First-principles data

C6H5Br3Se (C2/c, no. 15) by r²SCAN+rVV10 -> nearest neighbours (C–H) 1.08 Å, nearest neighbours (C–C) 1.39 Å, nearest neighbours (C–Se) 1.94 Å, nearest neighbours (Se–Br) 2.40 Å, nearest neighbours (H–Br) 2.96 Å, nearest neighbours (Br–Br) 2.98 Å
CsMoF6 (Immm, no. 71) by r²SCAN+U -> nearest neighbours (Mo–F) 1.88 Å, nearest neighbours (Cs–F) 2.98 Å
Sm3BeCrS7 (P63) by r²SCAN -> nearest neighbours (Be–S) 2.10 Å, nearest neighbours (Cr–S) 2.40 Å, nearest neighbours (Sm–S) 2.72 Å
Mg6NiCrO8 (P4/mmm, no. 123) by r²SCAN+U -> nearest neighbours (Ni–O) 2.07 Å, nearest neighbours (Cr–O) 2.09 Å, nearest neighbours (Mg–O) 2.09 Å
FePdAu (Cmcm) by r²SCAN -> nearest neighbours (Fe–Pd) 2.64 Å, nearest neighbours (Au–Au) 2.76 Å
C10H13NO5Rh (P-1, no. 2) by r²SCAN+rVV10 -> nearest neighbours (H–O) 0.98 Å, nearest neighbours (H–C) 1.08 Å, nearest neighbours (C–O) 1.26 Å, nearest neighbours (N–C) 1.34 Å, nearest neighbours (C–C) 1.38 Å, nearest neighbours (Rh–O) 2.04 Å
Ni5AuZn4 (P4/mmm) by r²SCAN -> nearest neighbours (Ni–Zn) 2.44 Å, nearest neighbours (Ni–Au) 2.66 Å
Cs2Al2Sb2O7 (P-3m1, no. 164) by r²SCAN -> nearest neighbours (Al–O) 1.71 Å, nearest neighbours (Sb–O) 1.96 Å, nearest neighbours (Cs–O) 3.12 Å
BaPdPtGa3 (Cmcm) by r²SCAN -> nearest neighbours (Pt–Ga) 2.32 Å, nearest neighbours (Pd–Ga) 2.33 Å, nearest neighbours (Ba–Ga) 3.27 Å
Cd2Br3F (C2/m, no. 12) by r²SCAN+rVV10 -> nearest neighbours (Cd–F) 2.24 Å, nearest neighbours (Cd–Br) 2.70 Å
TaPdZn2 (P4/mmm, no. 123) by r²SCAN -> nearest neighbours (Pd–Zn) 2.62 Å, nearest neighbours (Ta–Zn) 2.80 Å
CaY2ScCo (P4/mmm, no. 123) by r²SCAN -> nearest neighbours (Sc–Co) 2.46 Å, nearest neighbours (Y–Co) 2.69 Å, nearest neighbours (Ca–Y) 3.65 Å
Cr2O(PO4) (C2/c, no. 15) by r²SCAN+U -> nearest neighbours (P–O) 1.52 Å, nearest neighbours (Cr–O) 2.00 Å
GdReB4 (Pbam) by r²SCAN -> nearest neighbours (B–B) 1.74 Å, nearest neighbours (Re–B) 2.33 Å, nearest neighbours (Gd–B) 2.68 Å
Cr5Te8 (P-3m1, no. 164) by r²SCAN+rVV10 -> nearest neighbours (Cr–Te) 2.71 Å
Sr2Ni4InSb3 (P-4m2) by r²SCAN -> nearest neighbours (Ni–Sb) 2.56 Å, nearest neighbours (Ni–In) 2.59 Å, nearest neighbours (Sr–Ni) 3.34 Å
Zr5CoPt2 (Pbam, no. 55) by r²SCAN -> nearest neighbours (Zr–Co) 2.44 Å, nearest neighbours (Zr–Pt) 2.74 Å
potassium trichlorostannate (R3c, no. 161) by r²SCAN+rVV10 -> nearest neighbours (Sn–Cl) 2.59 Å, nearest neighbours (K–Cl) 3.12 Å
Sc3Pd2Si3 (Cmcm, no. 63) by r²SCAN -> nearest neighbours (Si–Si) 2.36 Å, nearest neighbours (Pd–Si) 2.42 Å, nearest neighbours (Sc–Si) 2.79 Å
Ti6InGa (Pm-3) by r²SCAN -> nearest neighbours (Ti–Ti) 2.53 Å, nearest neighbours (Ti–Ga) 2.87 Å, nearest neighbours (Ti–In) 2.89 Å
BaGa2Sn6 (P4/mmm, no. 123) by r²SCAN -> nearest neighbours (Ga–Ga) 2.55 Å, nearest neighbours (Ga–Sn) 2.91 Å, nearest neighbours (Sn–Sn) 3.36 Å, nearest neighbours (Ba–Ga) 3.65 Å
chalcocyanite (copper(II) sulfate) by r²SCAN -> nearest neighbours (S–O) 1.45 Å, nearest neighbours (Cu–O) 1.91 Å
K2Sc2Bi2O (I4/mmm) by r²SCAN+rVV10 -> nearest neighbours (Sc–O) 2.26 Å, nearest neighbours (Sc–Bi) 3.05 Å, nearest neighbours (K–O) 3.28 Å
Hg2CdSeS2 (Cmc21) by r²SCAN+rVV10 -> nearest neighbours (Cd–S) 2.53 Å, nearest neighbours (Hg–S) 2.55 Å, nearest neighbours (Cd–Se) 2.64 Å